Computed values

zirconium monosulfide in P4/nmm; LAK; density of states N(E) averaged over approximately E_F ± 0.2 eV 0.674 states/eV per atom; average Fermi velocity 4.290 10⁵ m/s
LiAg2Si in Fm-3m; HSE06; density of states N(E) averaged over approximately E_F ± 0.2 eV 0.210 states/eV per atom; average Fermi velocity 12.69 10⁵ m/s
Zr3Mo5 in Im-3m; TM; density of states N(E) averaged over approximately E_F ± 0.2 eV 1.275 states/eV per atom
TiNbV4 in F-43m; PBEsol+SOC; density of states N(E) averaged over approximately E_F ± 0.2 eV 1.902 states/eV per atom
Pd5Ag2S in I4mm; MS-B86bl; density of states N(E) averaged over approximately E_F ± 0.2 eV 0.378 states/eV per atom
TiW2Pt in Ama2; HSE06; density of states N(E) averaged over approximately E_F ± 0.2 eV 0.660 states/eV per atom
VAu in P4/nmm; PBEsol; density of states N(E) averaged over approximately E_F ± 0.2 eV 1.154 states/eV per atom; spin polarisation near the Fermi level 10.80 %; Voigt–Reuss–Hill shear modulus 41.71 GPa; Hill Young's modulus E_H 116.7 GPa; C11 215.2 GPa; C12 194.1 GPa
Ba2AuCu in R3m; r2SCAN+SOC; density of states N(E) averaged over approximately E_F ± 0.2 eV 0.662 states/eV per atom; average Fermi velocity 3.404 10⁵ m/s
Ta4Ru3Al in P4/mmm; PBEsol; density of states N(E) averaged over approximately E_F ± 0.2 eV 0.953 states/eV per atom; Voigt–Reuss–Hill shear modulus 70.37 GPa; Hill Young's modulus E_H 190.3 GPa; C11 357.7 GPa; C12 124.7 GPa; C13 172.2 GPa
ZrIr2Zn in P4/mmm, biaxial ε_∥ = +0.75%, (110) plane; vdW-DF3-opt1; density of states N(E) averaged over approximately E_F ± 0.2 eV 0.231 states/eV per atom; average Fermi velocity 5.778 10⁵ m/s; strain energy 2.144 meV per atom; average in-plane stress (tensile positive) 3.091 GPa
gadolinium cuprate in I4/mmm; r2SCAN; density of states N(E) averaged over approximately E_F ± 0.2 eV 0.099 states/eV per atom; spin polarisation near the Fermi level -4.07 %; maximum atom-resolved spin moment 6.847 μB
rock-salt NbC in Fm-3m, +2.25% uniaxial strain along [111], other dimensions held; optB88-vdW; density of states N(E) averaged over approximately E_F ± 0.2 eV 0.391 states/eV per atom; average Fermi velocity 7.621 10⁵ m/s; strain energy 8.820 meV per atom; uniaxial normal stress (compression negative) 10.95 GPa